Simulation summary

When Ba6Mg11F34 (P-1, No. 2) is calculated with r2SCAN, the Ba 5p orbital occupancy per atom is 5.9, the VBM-referenced center of mass of the occupied Ba 5p partial DOS is -8.80 eV, the F 2p orbital occupancy per atom is 5.8 and the VBM-referenced center of mass of the occupied F 2p partial DOS is -1.74 eV.